crystal  space group  theory  remark  largest atomic magnetic moment [μB]  saturation magnetization [T]  E(lowest non-FM order) − E(FM) [meV per magnetic atom]
GdCl2  R3m  r²SCAN+rVV10  the magnetic order is undecided  7.30  1.20  0.0